DFT results

- LaSbS$_{2}$Br$_{2}$ (P2$_{1}$/c, #14), Te dopant on a Sb site, on the 4e position, fractional coordinates 0.23, 0.05, 0.96: r²SCAN+rVV10 with HSE06 band edges E$_{ZPL}$ (hole capture, initial charge 0) 1.53 eV, lattice relaxation energy for hole capture by the 0 charge state 0.83 eV, ⟨ħω⟩ (h⁺ capture, initial q = 0) 17 meV, lower bound to the Huang-Rhys S factor for hole capture at a centre in charge state 0 49.3, classical barrier ΔE$_{b}$ for non-radiative hole capture in the 0 charge state 0.15 eV, vertical emission energy for radiative hole capture by the 0 state 0.70 eV
- Ca$_{8}$AsP$_{3}$I$_{4}$ (R-3m, #166), Mn dopant on a Ca site, Wyckoff position 18h (0.16, 0.84, 0.6): r²SCAN+rVV10 with HSE06 band edges zero-phonon line (ZPL) for electron capture at q = +1 1.93 eV, reorganization energy for electron capture by the q = +1 defect 0.36 eV, mean energy of the phonons coupled to electron capture by a center of charge +1 32 meV, emission peak energy for radiative electron capture in charge state +1 1.57 eV
- AcCl$_{3}$ (P6$_{3}$/m, #176), Ac-site vacancy: r²SCAN+rVV10 with HSE06 band edges (remark: further charges may be stable) zero-phonon line (ZPL) for electron capture at q = -2 3.81 eV, reorganization energy for electron capture by the q = -2 defect 1.71 eV, mean energy of the phonons coupled to electron capture by a center of charge -2 26 meV, lower bound on the Huang–Rhys factor S for electron capture in charge state -2 66.8, classical CC-diagram barrier to nonradiative electron trapping by a defect of charge -2 0.65 eV, emission peak energy for radiative electron capture in charge state -2 2.10 eV
- Ga5As3S3 (Pmm2), As on Ga's site, site 1a at 0 0 0: r²SCAN with HSE06 band edges (remark: further charges may be stable) E$_{ZPL}$ (hole capture, initial charge 0) 0.87 eV, lattice relaxation energy for hole capture by the 0 charge state 0.18 eV, ⟨ħω⟩ (h⁺ capture, initial q = 0) 26 meV, lower bound to the Huang-Rhys S factor for hole capture at a centre in charge state 0 6.9, classical barrier ΔE$_{b}$ for non-radiative hole capture in the 0 charge state 0.64 eV, vertical emission energy for radiative hole capture by the 0 state 0.69 eV
- ZrO2 (P42/nmc), interstitial Pd: HSE06 (remark: further charges may be stable) E$_{ZPL}$ (hole capture, initial charge +1) 2.96 eV, ⟨ħω⟩ (h⁺ capture, initial q = +1) 54 meV, luminescence band width at room temperature for capture of a hole by the defect with charge +1 0.75 eV
- Ca$_{2}$Al$_{2}$Hf$_{2}$O$_{9}$ (Pbcn, #60), Mg dopant on an Al site: r²SCAN with HSE06 band edges zero-phonon line (ZPL) for electron capture at q = 0 5.30 eV, reorganization energy for electron capture by the q = 0 defect 1.43 eV, mean energy of the phonons coupled to electron capture by a center of charge 0 60 meV, lower bound on the Huang–Rhys factor S for electron capture in charge state 0 23.8, classical CC-diagram barrier to nonradiative electron trapping by a defect of charge 0 2.61 eV, emission peak energy for radiative electron capture in charge state 0 3.87 eV
- TaVO5 (P21/c), Ti on Ta's site, site 4e at 0.44 0.75 0.8: r²SCAN with HSE06 band edges zero-phonon line (ZPL) for electron capture at q = 0 2.79 eV, reorganization energy for electron capture by the q = 0 defect 0.50 eV, mean energy of the phonons coupled to electron capture by a center of charge 0 82 meV, lower bound on the Huang–Rhys factor S for electron capture in charge state 0 6.1, classical CC-diagram barrier to nonradiative electron trapping by a defect of charge 0 2.61 eV, emission peak energy for radiative electron capture in charge state 0 2.29 eV
- Mg4CdS5 (I-4m2), Mg vacancy, site 4e at 0 0 0.4: r²SCAN with HSE06 band edges (remark: further charges may be stable) zero-phonon line (ZPL) for electron capture at q = -1 1.61 eV, reorganization energy for electron capture by the q = -1 defect 0.61 eV, mean energy of the phonons coupled to electron capture by a center of charge -1 37 meV, lower bound on the Huang–Rhys factor S for electron capture in charge state -1 16.2, classical CC-diagram barrier to nonradiative electron trapping by a defect of charge -1 0.42 eV, emission peak energy for radiative electron capture in charge state -1 1.01 eV
- CdZnSe$_{2}$ (P3m1, #156), Se-site vacancy, Wyckoff site 1b, x = 1/3, y = 2/3, z = 0.85: r²SCAN+rVV10 with HSE06 band edges (remark: further charges may be stable) zero-phonon line (ZPL) for electron capture at q = +2 1.02 eV, classical CC-diagram barrier to nonradiative electron trapping by a defect of charge +2 0.01 eV
- Mg$_{2}$InSbN$_{4}$ (Pmn2$_{1}$, #31), Mg-on-In antisite defect: r²SCAN with HSE06 band edges zero-phonon line (ZPL) for electron capture at q = 0 1.68 eV, reorganization energy for electron capture by the q = 0 defect 0.40 eV, mean energy of the phonons coupled to electron capture by a center of charge 0 56 meV, lower bound on the Huang–Rhys factor S for electron capture in charge state 0 7.3, classical CC-diagram barrier to nonradiative electron trapping by a defect of charge 0 1.01 eV, emission peak energy for radiative electron capture in charge state 0 1.28 eV
- CaO$_{2}$ (C2/c, #15), Cl dopant on an O site: r²SCAN with HSE06 band edges zero-phonon line (ZPL) for electron capture at q = 0 3.43 eV, reorganization energy for electron capture by the q = 0 defect 1.80 eV, mean energy of the phonons coupled to electron capture by a center of charge 0 39 meV, lower bound on the Huang–Rhys factor S for electron capture in charge state 0 46.4, classical CC-diagram barrier to nonradiative electron trapping by a defect of charge 0 0.36 eV, emission peak energy for radiative electron capture in charge state 0 1.62 eV
- GaAl$_{2}$P$_{3}$ (Cc, #9), native Al interstitial: r²SCAN with HSE06 band edges (remark: further charges may be stable) zero-phonon line (ZPL) for electron capture at q = +3 1.17 eV, reorganization energy for electron capture by the q = +3 defect 0.09 eV, emission peak energy for radiative electron capture in charge state +3 1.08 eV, photoluminescence linewidth at room temperature for recombination of a conduction-band electron with the defect in charge state +3 0.16 eV
- CaAlSiO$_{4}$F (C2/c, #15), N dopant on an O site, crystallographic site 8f, atomic coordinates (0.1, 0.21, 0.61): r²SCAN with HSE06 band edges zero-phonon line (ZPL) for electron capture at q = 0 4.33 eV, reorganization energy for electron capture by the q = 0 defect 1.49 eV, mean energy of the phonons coupled to electron capture by a center of charge 0 77 meV, lower bound on the Huang–Rhys factor S for electron capture in charge state 0 19.4, classical CC-diagram barrier to nonradiative electron trapping by a defect of charge 0 1.36 eV, emission peak energy for radiative electron capture in charge state 0 2.85 eV
- ceria (CeO$_{2}$) (Fm-3m, #225), Al in an interstitial position: DD-RSH-CAM E$_{ZPL}$ (hole capture, initial charge +2) 3.25 eV, lattice relaxation energy for hole capture by the +2 charge state 1.08 eV, ⟨ħω⟩ (h⁺ capture, initial q = +2) 65 meV, lower bound to the Huang-Rhys S factor for hole capture at a centre in charge state +2 16.7, classical barrier ΔE$_{b}$ for non-radiative hole capture in the +2 charge state 1.09 eV, vertical emission energy for radiative hole capture by the +2 state 2.17 eV
- AgAuF$_{4}$ (I4/mcm, #140), S dopant on a F site: r²SCAN with HSE06 band edges E$_{ZPL}$ (hole capture, initial charge -1) 1.87 eV, lattice relaxation energy for hole capture by the -1 charge state 0.20 eV, vertical emission energy for radiative hole capture by the -1 state 1.67 eV, luminescence band width at room temperature for capture of a hole by the defect with charge -1 0.24 eV
- chalcopyrite AgGaS$_{2}$, Ga-on-Ag antisite defect: r²SCAN with HSE06 band edges (remark: further charges may be stable) E$_{ZPL}$ (hole capture, initial charge 0) 1.41 eV, lattice relaxation energy for hole capture by the 0 charge state 0.63 eV, ⟨ħω⟩ (h⁺ capture, initial q = 0) 24 meV, lower bound to the Huang-Rhys S factor for hole capture at a centre in charge state 0 26.4, classical barrier ΔE$_{b}$ for non-radiative hole capture in the 0 charge state 0.24 eV, vertical emission energy for radiative hole capture by the 0 state 0.78 eV
- CuAlGeS$_{4}$ (I-4, #82), Ga dopant on a Ge site: r²SCAN with HSE06 band edges (remark: further charges may be stable) zero-phonon line (ZPL) for electron capture at q = 0 2.31 eV, reorganization energy for electron capture by the q = 0 defect 0.19 eV, mean energy of the phonons coupled to electron capture by a center of charge 0 37 meV, lower bound on the Huang–Rhys factor S for electron capture in charge state 0 5.1, classical CC-diagram barrier to nonradiative electron trapping by a defect of charge 0 5.95 eV, emission peak energy for radiative electron capture in charge state 0 2.12 eV
- Cu$_{2}$InAlTe$_{4}$ (I-4, #82), H in an interstitial position: r²SCAN+rVV10 with HSE06 band edges E$_{ZPL}$ (hole capture, initial charge 0) 0.79 eV, lattice relaxation energy for hole capture by the 0 charge state 0.48 eV, ⟨ħω⟩ (h⁺ capture, initial q = 0) 54 meV, classical barrier ΔE$_{b}$ for non-radiative hole capture in the 0 charge state 0.05 eV
- Ca(SCN)$_{2}$ (C2/c, #15), N-on-S antisite defect: r²SCAN with HSE06 band edges zero-phonon line (ZPL) for electron capture at q = 0 3.19 eV, reorganization energy for electron capture by the q = 0 defect 1.02 eV, mean energy of the phonons coupled to electron capture by a center of charge 0 35 meV, lower bound on the Huang–Rhys factor S for electron capture in charge state 0 28.9, emission peak energy for radiative electron capture in charge state 0 2.17 eV
- Ti$_{2}$Rh$_{2}$SbAs (Pm, #6), Ti-site vacancy, Wyckoff site 1b, x = 0.63, y = 0.5, z = 0.88: r²SCAN with HSE06 band edges (remark: further charges may be stable) zero-phonon line (ZPL) for electron capture at q = -3 0.87 eV, reorganization energy for electron capture by the q = -3 defect 0.11 eV, emission peak energy for radiative electron capture in charge state -3 0.76 eV, photoluminescence linewidth at room temperature for recombination of a conduction-band electron with the defect in charge state -3 0.18 eV
- C16H12N2O8 (P-1), O vacancy, site 2i at 0.31 0.17 0.72: r²SCAN+rVV10 with HSE06 band edges (remark: Its formation energy is below zero at every Fermi level, so either the crystal takes up this defect in bulk, or a competing phase that would limit it isn't listed) zero-phonon line (ZPL) for electron capture at q = +1 2.56 eV, reorganization energy for electron capture by the q = +1 defect 0.60 eV, mean energy of the phonons coupled to electron capture by a center of charge +1 122 meV, classical CC-diagram barrier to nonradiative electron trapping by a defect of charge +1 1.59 eV, emission peak energy for radiative electron capture in charge state +1 1.96 eV, photoluminescence linewidth at room temperature for recombination of a conduction-band electron with the defect in charge state +1 0.65 eV
- SrAl$_{2}$Sb$_{2}$O$_{7}$ (R32, #155), Sb-on-Al antisite defect: r²SCAN with HSE06 band edges (remark: further charges may be stable) zero-phonon line (ZPL) for electron capture at q = +1 2.93 eV, reorganization energy for electron capture by the q = +1 defect 1.13 eV, mean energy of the phonons coupled to electron capture by a center of charge +1 62 meV, lower bound on the Huang–Rhys factor S for electron capture in charge state +1 18.2, classical CC-diagram barrier to nonradiative electron trapping by a defect of charge +1 0.73 eV, emission peak energy for radiative electron capture in charge state +1 1.81 eV
- chalcopyrite CdSiAs$_{2}$, Si-site vacancy: r²SCAN with HSE06 band edges (remark: further charges may be stable) E$_{ZPL}$ (hole capture, initial charge -3) 0.95 eV, lattice relaxation energy for hole capture by the -3 charge state 0.12 eV, ⟨ħω⟩ (h⁺ capture, initial q = -3) 18 meV, lower bound to the Huang-Rhys S factor for hole capture at a centre in charge state -3 7.1, classical barrier ΔE$_{b}$ for non-radiative hole capture in the -3 charge state 1.36 eV, vertical emission energy for radiative hole capture by the -3 state 0.82 eV
- wolframite-type GaTaO$_{4}$, vanadium dopant on a Ta site: r²SCAN with HSE06 band edges (remark: further charges may be stable) E$_{ZPL}$ (hole capture, initial charge -1) 3.16 eV, lattice relaxation energy for hole capture by the -1 charge state 0.86 eV, ⟨ħω⟩ (h⁺ capture, initial q = -1) 72 meV, lower bound to the Huang-Rhys S factor for hole capture at a centre in charge state -1 11.9, vertical emission energy for radiative hole capture by the -1 state 2.30 eV
- ZrGeO4 (I41/a), F on O's site: r²SCAN with HSE06 band edges E$_{ZPL}$ (hole capture, initial charge -1) 4.47 eV, lattice relaxation energy for hole capture by the -1 charge state 1.26 eV, ⟨ħω⟩ (h⁺ capture, initial q = -1) 70 meV, lower bound to the Huang-Rhys S factor for hole capture at a centre in charge state -1 18.0, classical barrier ΔE$_{b}$ for non-radiative hole capture in the -1 charge state 2.05 eV, vertical emission energy for radiative hole capture by the -1 state 3.21 eV
- chalcopyrite ZnSnN2 (I-42d), Ni on Sn's site: r²SCAN with HSE06 band edges E$_{ZPL}$ (hole capture, initial charge 0) 0.66 eV, lattice relaxation energy for hole capture by the 0 charge state 0.11 eV, vertical emission energy for radiative hole capture by the 0 state 0.55 eV, luminescence band width at room temperature for capture of a hole by the defect with charge 0 0.18 eV
- Tl3VSe4 (I-43m), Tl vacancy: r²SCAN+rVV10 with HSE06 band edges (remark: further charges may be stable) zero-phonon line (ZPL) for electron capture at q = 0 2.04 eV
- enargite-type Cu$_{3}$PS$_{4}$, vanadium dopant on a Cu site, on the 2a site, fractional coordinates 0, 0.15, 0: r²SCAN with HSE06 band edges E$_{ZPL}$ (hole capture, initial charge 0) 1.45 eV, lattice relaxation energy for hole capture by the 0 charge state 0.43 eV, ⟨ħω⟩ (h⁺ capture, initial q = 0) 27 meV, lower bound to the Huang-Rhys S factor for hole capture at a centre in charge state 0 15.8, classical barrier ΔE$_{b}$ for non-radiative hole capture in the 0 charge state 0.61 eV, vertical emission energy for radiative hole capture by the 0 state 1.02 eV
- MgTa$_{2}$O$_{6}$ (Pbcn, #60), Co dopant on a Mg site: r²SCAN with HSE06 band edges (remark: further charges may be stable) zero-phonon line (ZPL) for electron capture at q = +2 4.54 eV, reorganization energy for electron capture by the q = +2 defect 0.59 eV, mean energy of the phonons coupled to electron capture by a center of charge +2 88 meV, lower bound on the Huang–Rhys factor S for electron capture in charge state +2 6.7, emission peak energy for radiative electron capture in charge state +2 3.95 eV
- C$_{2}$H$_{9}$BKN (P2$_{1}$/c, #14), O dopant on a N site: r²SCAN+rVV10 with HSE06 band edges zero-phonon line (ZPL) for electron capture at q = +1 3.13 eV, reorganization energy for electron capture by the q = +1 defect 0.91 eV, mean energy of the phonons coupled to electron capture by a center of charge +1 131 meV, classical CC-diagram barrier to nonradiative electron trapping by a defect of charge +1 1.35 eV, emission peak energy for radiative electron capture in charge state +1 2.22 eV, photoluminescence linewidth at room temperature for recombination of a conduction-band electron with the defect in charge state +1 0.82 eV
- orthorhombic Zr$_{2}$WO$_{4}$(PO$_{4}$)$_{2}$, N dopant on an O site, 8d site (0.07, 0.35, 0.87): r²SCAN with HSE06 band edges zero-phonon line (ZPL) for electron capture at q = 0 3.24 eV, reorganization energy for electron capture by the q = 0 defect 1.25 eV, mean energy of the phonons coupled to electron capture by a center of charge 0 79 meV, lower bound on the Huang–Rhys factor S for electron capture in charge state 0 15.8, emission peak energy for radiative electron capture in charge state 0 1.99 eV
- Rb$_{2}$NaAl$_{6}$F$_{21}$ (C2, #5), Mg dopant on an Al site, crystallographic site 4c, frac. coords. [0.19, 0.72, 0.31]: r²SCAN with HSE06 band edges (remark: further charges may be stable; By its imaginary polar vibration the perfect crystal would distort at 0 K, and these numbers are for the undistorted form) zero-phonon line (ZPL) for electron capture at q = 0 6.03 eV, reorganization energy for electron capture by the q = 0 defect 1.93 eV, mean energy of the phonons coupled to electron capture by a center of charge 0 42 meV, lower bound on the Huang–Rhys factor S for electron capture in charge state 0 46.5, classical CC-diagram barrier to nonradiative electron trapping by a defect of charge 0 2.17 eV, emission peak energy for radiative electron capture in charge state 0 4.10 eV